- strontium tantalum oxide Sr4Ta2O9 (P6_3/m), electrons as charge carriers: r²SCAN + SOC maximum power factor per unit relaxation time (PF/τ) at 300 K 3.1 ×10¹⁰ W/(m K² s), maximum power factor per unit relaxation time (PF/τ) at 600 K 6.1 ×10¹⁰ W/(m K² s), maximum power factor per unit relaxation time (PF/τ) at 900 K 7.1 ×10¹⁰ W/(m K² s)